Calculations on Sr2SnS5 in P21212 with r2SCAN shifted to the HSE06 gap yield a refractive index at 589 nm (along a) of 2.66, a refractive index at 589 nm (along b) of 2.72 and a refractive index at 589 nm (along c) of 2.59.

With r2SCAN+U shifted to the HSE06 gap, we obtain for lithium magnesium molybdenum oxide (Li3Mg2MoO6) in C2/m a refractive index at 589 nm (at 29° from c) of 2.02, a refractive index at 589 nm (along b) of 2.31 and a refractive index at 589 nm (at 10° from a) of 2.36.

Calculations on potassium calcium erbium chloride (KCaErCl6) in P-31c with r2SCAN+rVV10 shifted to the HSE06 gap yield a refractive index at 589 nm (across c) of 1.66 and a refractive index at 589 nm (along c) of 1.65.

With r2SCAN shifted to the HSE06 gap, we obtain for thallium indium plutonium oxide (Tl2InPu3O12) in C2 a refractive index at 589 nm (at 22° from c) of 2.32, a refractive index at 589 nm (at 54° from a) of 2.42 and a refractive index at 589 nm (along b) of 3.30.

With r2SCAN shifted to the HSE06 gap with spin–orbit coupling, we obtain for BiIn2Se4I in Pnma a refractive index at 589 nm (along a) of 3.54, a refractive index at 589 nm (along b) of 3.87 and a refractive index at 589 nm (along c) of 3.32.

With r2SCAN shifted to the HSE06 gap, we obtain for rubidium calcium uranium oxide (Rb2Ca2UO6) in C2/m a refractive index at 589 nm (perpendicular to the ab plane) of 1.75, a refractive index at 589 nm (along a) of 1.82 and a refractive index at 589 nm (along b) of 1.83.

With r2SCAN+rVV10 shifted to the HSE06 gap, we obtain for C8H14O10 in P21/c a refractive index at 589 nm (nearly perpendicular to the bc plane) of 1.52, a refractive index at 589 nm (at 5° from c) of 1.61 and a refractive index at 589 nm (along b) of 1.63.

With r2SCAN shifted to the HSE06 gap, we obtain for SrC2O2N2 in R3c a refractive index at 589 nm (across c) of 1.93 and a refractive index at 589 nm (along c) of 1.57.

Calculations on francium rhodium oxide (Fr2RhO3) in Cmcm with r2SCAN+rVV10 shifted to the HSE06 gap yield a refractive index at 589 nm (along a) of 3.01, a refractive index at 589 nm (along b) of 1.98 and a refractive index at 589 nm (along c) of 1.78.

Calculations on PON in Cc with r2SCAN shifted to the HSE06 gap yield a refractive index at 589 nm (along b) of 1.76, a refractive index at 589 nm (at 23° from a) of 1.80 and a refractive index at 589 nm (at 15° from c) of 1.87.

Calculations on Ba2SrPbS4 in Imma with r2SCAN shifted to the HSE06 gap with spin–orbit coupling yield a refractive index at 589 nm (along a) of 2.55, a refractive index at 589 nm (along b) of 2.60 and a refractive index at 589 nm (along c) of 2.56.

Calculations on barium gallium fluoride (Ba5Ga6F2) in P-3c1 with r2SCAN shifted to the HSE06 gap yield a refractive index at 589 nm (across c) of 4.43 and a refractive index at 589 nm (along c) of 4.65.

With r2SCAN shifted to the HSE06 gap, we obtain for Na2SiTeO6 in R3 a refractive index at 589 nm (across c) of 1.77 and a refractive index at 589 nm (along c) of 1.69.

Calculations on CH4FrN3 in Pnma with r2SCAN+rVV10 shifted to the HSE06 gap yield a refractive index at 589 nm (along a) of 1.77, a refractive index at 589 nm (along b) of 1.90 and a refractive index at 589 nm (along c) of 1.76.

With r2SCAN shifted to the HSE06 gap, we obtain for indium chromium titanium sulfide (In2Cr2TiS6) in C2/m a refractive index at 589 nm (at 23° from c) of 3.95, a refractive index at 589 nm (at 20° from b) of 4.34 and a refractive index at 589 nm (at 3° from a) of 4.52.

With PBEsol, we obtain for TaW5Mo4 intermetallic in P4/mmm (remark: doubtful: two programs disagree under PBEsol) a refractive index at 589 nm of 3.826, an extinction coefficient at 589 nm of 3.622 and an extinction coefficient at 193 nm of 3.265.

Calculations on barium chromium niobium sulfide (Ba4Cr2NbS9) in P321 with r2SCAN shifted to the HSE06 gap yield a refractive index at 589 nm (across c) of 2.60 and a refractive index at 589 nm (along c) of 3.25.

With r2SCAN shifted to the HSE06 gap, we obtain for IrAsP in P21/c a refractive index at 589 nm (at 30° from a) of 4.54, a refractive index at 589 nm (at 52° from c) of 4.87 and a refractive index at 589 nm (along b) of 5.16.

Calculations on Cs3SiS3 in C2/m with r2SCAN+rVV10 shifted to the HSE06 gap yield a refractive index at 589 nm (at 39° from c) of 2.01, a refractive index at 589 nm (at 13° from a) of 2.03 and a refractive index at 589 nm (along b) of 2.04.

Calculations on ZnSnTeO6 in P-31c with r2SCAN shifted to the HSE06 gap yield a refractive index at 589 nm (across c) of 2.07 and a refractive index at 589 nm (along c) of 2.04.

Calculations on francium gadolinium zinc telluride (FrGdZnTe3) in Cmcm with r2SCAN+rVV10 shifted to the HSE06 gap yield a refractive index at 589 nm (along a) of 2.97, a refractive index at 589 nm (along b) of 2.67 and a refractive index at 589 nm (along c) of 2.93.

With r2SCAN shifted to the HSE06 gap, we obtain for barium strontium niobium oxide (Ba3SrNb2O9) in P63/m a refractive index at 589 nm (across c) of 2.03 and a refractive index at 589 nm (along c) of 1.95.

With r2SCAN shifted to the HSE06 gap, we obtain for KTl intermetallic in Cmce a refractive index at 589 nm (along a) of 2.10, a refractive index at 589 nm (along b) of 2.30 and a refractive index at 589 nm (along c) of 2.11.

With r2SCAN+rVV10 shifted to the HSE06 gap, we obtain for C8H21NO4S in P-1 a refractive index at 589 nm (at 40° from c) of 1.56, a refractive index at 589 nm (at 27° from b) of 1.56 and a refractive index at 589 nm (at 49° from a) of 1.57.